formula, symmetry, method, smallest first-neighbour distance of magnesium [angstrom], maximum distance from Mg to its first-shell neighbors [angstrom]
monoclinic ordered MgSe0.75Te0.25, Cm, r²SCAN, 2.568, 2.761